{"formula": "Li2CePuSe4", "sg": "P2/m", "xc": "r2SCAN", "unit-cell volume (8 atoms) [Å³]": 199.8}
{"formula": "La2Ge2S3OCl2", "sg": "Pm", "xc": "HSE06", "unit-cell volume [Å³]": 291.8, "number of formula units Z": 1}
{"formula": "MoCr3Al2C2", "sg": "P3m1", "xc": "r2SCAN", "unit-cell volume [Å³]": 92.04, "number of atoms in the cell": 8, "volume per atom [Å³]": 11.50}
{"formula": "LaNbC2", "sg": "R-3m", "xc": "PBEsol", "unit-cell volume (hexagonal axes, Z = 3) [Å³]": 171.0}
{"formula": "AuIBr", "sg": "P-1", "xc": "r²SCAN+rVV10", "unit-cell volume [Å³]": 188.6, "number of formula units Z": 2}
{"formula": "SnGeIn4Te8", "sg": "C2/m", "xc": "r²SCAN+rVV10", "unit-cell volume [Å³]": 862.7, "number of formula units Z": 2}
{"formula": "Ni3AlO6", "sg": "P-3m1", "xc": "r2SCAN", "unit-cell volume (Z = 4) [Å³]": 391.6, "volume per atom [Å³]": 9.790}
{"formula": "Ir4Ni", "sg": "R-3m", "xc": "MACE-MPA-0 (machine-learned potential)", "unit-cell volume (hexagonal axes, 15 atoms) [Å³]": 207.8}
{"formula": "zinc blende BeSe", "sg": "F-43m", "xc": "PBE", "unit-cell volume [Å³]": 138.8, "number of atoms in the cell": 8}
{"formula": "Suzuki-type Na6CdCl8", "xc": "HSE06", "unit-cell volume [Å³]": 1450, "number of atoms in the cell": 60}
{"formula": "Al5P2AsN2", "sg": "I-4m2", "xc": "PBEsol", "unit-cell volume (Z = 2) [Å³]": 320.6, "volume per atom [Å³]": 16.03}
{"formula": "Sr3Sc3Ge2NbO14", "sg": "P321", "xc": "PBEsol", "unit-cell volume (23 atoms) [Å³]": 323.1, "volume per atom [Å³]": 14.05}
{"formula": "ZnCN2", "sg": "I-42d", "xc": "r2SCAN", "unit-cell volume (Z = 8) [Å³]": 417.6}
{"formula": "NaBiS2", "sg": "Fddd", "xc": "r²SCAN+D3(BJ)", "unit-cell volume (Z = 8) [Å³]": 731.3, "volume per atom [Å³]": 22.85}
{"formula": "In2Ga3N4Sb", "sg": "R3m", "xc": "r2SCAN", "unit-cell volume (hexagonal axes) [Å³]": 496.6, "number of atoms in the cell": 30}
{"formula": "Bi2MoO6", "sg": "P21/c", "xc": "PBE+U", "unit-cell volume (144 atoms) [Å³]": 2271}
{"formula": "LiHfNO", "sg": "Pmmn", "xc": "r2SCAN", "unit-cell volume (8 atoms) [Å³]": 84.61, "volume per atom [Å³]": 10.58}
{"formula": "Mg5Cd2O7", "sg": "C2/m", "xc": "SevenNet-0 (machine-learned potential)", "unit-cell volume [Å³]": 305.2, "number of atoms in the cell": 28}
{"formula": "YPdZn4", "sg": "R3m", "xc": "PBEsol", "unit-cell volume (hexagonal axes) [Å³]": 292.1, "number of atoms in the cell": 18, "volume per atom [Å³]": 16.23}
{"formula": "CoPt2Sn", "sg": "P4/mmm", "xc": "r2SCAN", "remark": "not the ground state", "unit-cell volume (4 atoms) [Å³]": 61.83}
{"formula": "RbKS", "sg": "P42/mmc", "xc": "r2SCAN", "unit-cell volume (Z = 2) [Å³]": 220.0}
{"formula": "Y2ScIrIn3Sn2", "sg": "Amm2", "xc": "r2SCAN", "unit-cell volume [Å³]": 422.3, "number of atoms in the cell": 18}
{"formula": "NaNiZrO4", "sg": "Imma", "xc": "PBE+U", "unit-cell volume (Z = 4) [Å³]": 361.2}
{"formula": "CdMgGe2O6", "sg": "R3", "xc": "PBE", "unit-cell volume (hexagonal axes) [Å³]": 328.1, "number of formula units Z": 3}